First-principles data

We ran r²SCAN on Ca₂Ag₇Al₃ in #10 (remark: metallic, and in good metals electrons carry most of the heat) and found that its K/G is 2.26, its longitudinal elastic wave velocity (vl) is 4.41 km s⁻¹, its vt is 2.33 km s⁻¹, its Debye-averaged speed of sound is 2.60 km s⁻¹, its Debye temperature is 287 K and its κ_min is 0.69 W m⁻¹ K⁻¹.

We ran r²SCAN on CrP4 in C2/c and found that its K/G is 1.23, its longitudinal elastic wave velocity (vl) is 7.30 km s⁻¹, its vt is 4.56 km s⁻¹, its Debye-averaged speed of sound is 5.02 km s⁻¹, its Debye temperature is 599 K and its κ_min is 1.5 W m⁻¹ K⁻¹.

When La₃Fe₂Ga₉ in #71 is calculated with r²SCAN (remark: metallic, and in good metals electrons carry most of the heat), the K/G is 1.57, the longitudinal elastic wave velocity (vl) is 4.46 km s⁻¹, the vt is 2.62 km s⁻¹, the Debye-averaged speed of sound is 2.90 km s⁻¹, the Debye temperature is 321 K and the κ_min is 0.74 W m⁻¹ K⁻¹.

When La₂Au₃Sn in #25 is calculated with r²SCAN (remark: metallic, and in good metals electrons carry most of the heat), the K/G is 2.79, the longitudinal elastic wave velocity (vl) is 3.26 km s⁻¹, the vt is 1.61 km s⁻¹, the Debye-averaged speed of sound is 1.81 km s⁻¹, the Debye temperature is 183 K and the κ_min is 0.42 W m⁻¹ K⁻¹.

We ran r²SCAN on BaZn₆Ge₂ in #123 (remark: metallic, and in good metals electrons carry most of the heat) and found that its K/G is 1.78, its longitudinal elastic wave velocity (vl) is 4.00 km s⁻¹, its vt is 2.27 km s⁻¹, its Debye-averaged speed of sound is 2.52 km s⁻¹, its Debye temperature is 284 K and its κ_min is 0.68 W m⁻¹ K⁻¹.

We ran r²SCAN on BaYB₁₂ in #123 (remark: metallic, and in good metals electrons carry most of the heat) and found that its K/G is 1.42, its longitudinal elastic wave velocity (vl) is 8.90 km s⁻¹, its vt is 5.37 km s⁻¹, its Debye-averaged speed of sound is 5.93 km s⁻¹, its Debye temperature is 810 K and its κ_min is 2.3 W m⁻¹ K⁻¹.

When LiBiF₄ in #88 is calculated with r²SCAN, the K/G is 2.95, the longitudinal elastic wave velocity (vl) is 4.28 km s⁻¹, the vt is 2.07 km s⁻¹, the Debye-averaged speed of sound is 2.32 km s⁻¹, the Debye temperature is 294 K and the κ_min is 0.85 W m⁻¹ K⁻¹.

When NdBi₂O₄Cl in #123 is calculated with r²SCAN, the K/G is 2.10, the longitudinal elastic wave velocity (vl) is 3.90 km s⁻¹, the vt is 2.10 km s⁻¹, the Debye-averaged speed of sound is 2.35 km s⁻¹, the Debye temperature is 269 K and the κ_min is 0.67 W m⁻¹ K⁻¹.

When La₄Sb₃Te in #139 is calculated with r²SCAN+rVV10 (remark: metallic, and in good metals electrons carry most of the heat), the K/G is 1.76, the longitudinal elastic wave velocity (vl) is 4.06 km s⁻¹, the vt is 2.31 km s⁻¹, the Debye-averaged speed of sound is 2.56 km s⁻¹, the Debye temperature is 235 K and the κ_min is 0.46 W m⁻¹ K⁻¹.

When LaTeCl in #129 is calculated with r²SCAN+rVV10, the K/G is 2.01, the longitudinal elastic wave velocity (vl) is 4.20 km s⁻¹, the vt is 2.30 km s⁻¹, the Debye-averaged speed of sound is 2.56 km s⁻¹, the Debye temperature is 250 K and the κ_min is 0.53 W m⁻¹ K⁻¹.

When La₆Zn₅In in #65 is calculated with r²SCAN (remark: metallic, and in good metals electrons carry most of the heat), the K/G is 2.11, the longitudinal elastic wave velocity (vl) is 3.47 km s⁻¹, the vt is 1.87 km s⁻¹, the Debye-averaged speed of sound is 2.09 km s⁻¹, the Debye temperature is 206 K and the κ_min is 0.44 W m⁻¹ K⁻¹.

We ran r²SCAN on Pt₂GaSn in #187 (remark: metallic, and in good metals electrons carry most of the heat) and found that its K/G is 3.56, its longitudinal elastic wave velocity (vl) is 4.01 km s⁻¹, its vt is 1.81 km s⁻¹, its Debye-averaged speed of sound is 2.04 km s⁻¹, its Debye temperature is 229 K and its κ_min is 0.60 W m⁻¹ K⁻¹.

We ran r²SCAN on BaY₂In₃ in #123 (remark: metallic, and in good metals electrons carry most of the heat) and found that its K/G is 1.98, its longitudinal elastic wave velocity (vl) is 3.55 km s⁻¹, its vt is 1.95 km s⁻¹, its Debye-averaged speed of sound is 2.17 km s⁻¹, its Debye temperature is 208 K and its κ_min is 0.43 W m⁻¹ K⁻¹.

When Sr₂RuZn₆ in #164 is calculated with r²SCAN (remark: metallic, and in good metals electrons carry most of the heat), the K/G is 2.44, the longitudinal elastic wave velocity (vl) is 3.48 km s⁻¹, the vt is 1.79 km s⁻¹, the Debye-averaged speed of sound is 2.01 km s⁻¹, the Debye temperature is 220 K and the κ_min is 0.54 W m⁻¹ K⁻¹.

We ran r²SCAN on TaWNi6 in Pmm2 (remark: metallic, and in good metals electrons carry most of the heat) and found that its K/G is 2.59, its longitudinal elastic wave velocity (vl) is 5.56 km s⁻¹, its vt is 2.80 km s⁻¹, its Debye-averaged speed of sound is 3.14 km s⁻¹, its Debye temperature is 411 K and its κ_min is 1.2 W m⁻¹ K⁻¹.

We ran r²SCAN on CdSb₂O₆ in #162 and found that its K/G is 2.36, its longitudinal elastic wave velocity (vl) is 5.57 km s⁻¹, its vt is 2.89 km s⁻¹, its Debye-averaged speed of sound is 3.24 km s⁻¹, its Debye temperature is 412 K and its κ_min is 1.2 W m⁻¹ K⁻¹.

We ran r²SCAN+U on Cu2Mn3Ti(PO4)6 in P1 and found that its K/G is 2.14, its longitudinal elastic wave velocity (vl) is 6.75 km s⁻¹, its vt is 3.62 km s⁻¹, its Debye-averaged speed of sound is 4.05 km s⁻¹, its Debye temperature is 528 K and its κ_min is 1.5 W m⁻¹ K⁻¹.

We ran r²SCAN on CuAu₂F₈ in #14 and found that its K/G is 2.02, its longitudinal elastic wave velocity (vl) is 2.72 km s⁻¹, its vt is 1.49 km s⁻¹, its Debye-averaged speed of sound is 1.66 km s⁻¹, its Debye temperature is 206 K and its κ_min is 0.55 W m⁻¹ K⁻¹.

When Sc₄IrAl₃ in #47 is calculated with r²SCAN (remark: metallic, and in good metals electrons carry most of the heat), the K/G is 1.90, the longitudinal elastic wave velocity (vl) is 5.71 km s⁻¹, the vt is 3.18 km s⁻¹, the Debye-averaged speed of sound is 3.54 km s⁻¹, the Debye temperature is 399 K and the κ_min is 0.96 W m⁻¹ K⁻¹.

We ran r²SCAN on HfSiS in P4/nmm (remark: metallic, and in good metals electrons carry most of the heat) and found that its K/G is 1.41, its longitudinal elastic wave velocity (vl) is 5.85 km s⁻¹, its vt is 3.53 km s⁻¹, its Debye-averaged speed of sound is 3.90 km s⁻¹, its Debye temperature is 455 K and its κ_min is 1.1 W m⁻¹ K⁻¹.

When EuAg₂ in #74 is calculated with r²SCAN (remark: metallic, and in good metals electrons carry most of the heat), the K/G is 2.68, the longitudinal elastic wave velocity (vl) is 3.06 km s⁻¹, the vt is 1.53 km s⁻¹, the Debye-averaged speed of sound is 1.71 km s⁻¹, the Debye temperature is 176 K and the κ_min is 0.41 W m⁻¹ K⁻¹.

When Ca₂RhZn₆ in #164 is calculated with r²SCAN (remark: metallic, and in good metals electrons carry most of the heat), the K/G is 2.78, the longitudinal elastic wave velocity (vl) is 4.20 km s⁻¹, the vt is 2.07 km s⁻¹, the Debye-averaged speed of sound is 2.33 km s⁻¹, the Debye temperature is 265 K and the κ_min is 0.68 W m⁻¹ K⁻¹.

When CaCoF₅ in #12 is calculated with r²SCAN+U, the K/G is 1.58, the longitudinal elastic wave velocity (vl) is 5.20 km s⁻¹, the vt is 3.05 km s⁻¹, the Debye-averaged speed of sound is 3.38 km s⁻¹, the Debye temperature is 412 K and the κ_min is 1.1 W m⁻¹ K⁻¹.

When Ba₄AsSe₃ in #221 is calculated with r²SCAN+rVV10 (remark: metallic, and in good metals electrons carry most of the heat), the K/G is 1.90, the longitudinal elastic wave velocity (vl) is 3.67 km s⁻¹, the vt is 2.04 km s⁻¹, the Debye-averaged speed of sound is 2.27 km s⁻¹, the Debye temperature is 204 K and the κ_min is 0.39 W m⁻¹ K⁻¹.

When Ni₂SnP in #62 is calculated with r²SCAN (remark: metallic, and in good metals electrons carry most of the heat), the K/G is 2.30, the longitudinal elastic wave velocity (vl) is 5.37 km s⁻¹, the vt is 2.82 km s⁻¹, the Debye-averaged speed of sound is 3.15 km s⁻¹, the Debye temperature is 385 K and the κ_min is 1.0 W m⁻¹ K⁻¹.

We ran r²SCAN on Mg5Pd6As in Cmmm (remark: metallic, and in good metals electrons carry most of the heat) and found that its K/G is 4.87, its longitudinal elastic wave velocity (vl) is 4.35 km s⁻¹, its vt is 1.75 km s⁻¹, its Debye-averaged speed of sound is 1.98 km s⁻¹, its Debye temperature is 236 K and its κ_min is 0.70 W m⁻¹ K⁻¹.

When Sn3PS4F3 in R3 is calculated with r²SCAN, the K/G is 1.78, the longitudinal elastic wave velocity (vl) is 2.31 km s⁻¹, the vt is 1.31 km s⁻¹, the Debye-averaged speed of sound is 1.45 km s⁻¹, the Debye temperature is 146 K and the κ_min is 0.31 W m⁻¹ K⁻¹.

We ran r²SCAN on Ca₂AlSn in #11 (remark: metallic, and in good metals electrons carry most of the heat) and found that its K/G is 1.44, its longitudinal elastic wave velocity (vl) is 4.95 km s⁻¹, its vt is 2.97 km s⁻¹, its Debye-averaged speed of sound is 3.29 km s⁻¹, its Debye temperature is 317 K and its κ_min is 0.64 W m⁻¹ K⁻¹.

We ran r²SCAN on Ca3Fe2Ge4 in C2/m (remark: metallic, and in good metals electrons carry most of the heat) and found that its K/G is 1.43, its longitudinal elastic wave velocity (vl) is 4.98 km s⁻¹, its vt is 3.00 km s⁻¹, its Debye-averaged speed of sound is 3.31 km s⁻¹, its Debye temperature is 360 K and its κ_min is 0.81 W m⁻¹ K⁻¹.

We ran r²SCAN+rVV10 on Ag₄HfTe₄ in #121 and found that its K/G is 3.18, its longitudinal elastic wave velocity (vl) is 2.97 km s⁻¹, its vt is 1.40 km s⁻¹, its Debye-averaged speed of sound is 1.57 km s⁻¹, its Debye temperature is 151 K and its κ_min is 0.33 W m⁻¹ K⁻¹.

When TiCrAg in #129 is calculated with r²SCAN (remark: metallic, and in good metals electrons carry most of the heat), the K/G is 1.81, the longitudinal elastic wave velocity (vl) is 5.10 km s⁻¹, the vt is 2.87 km s⁻¹, the Debye-averaged speed of sound is 3.20 km s⁻¹, the Debye temperature is 380 K and the κ_min is 0.96 W m⁻¹ K⁻¹.

When SrLaO₂I in #63 is calculated with r²SCAN+rVV10, the K/G is 1.91, the longitudinal elastic wave velocity (vl) is 3.57 km s⁻¹, the vt is 1.98 km s⁻¹, the Debye-averaged speed of sound is 2.21 km s⁻¹, the Debye temperature is 228 K and the κ_min is 0.50 W m⁻¹ K⁻¹.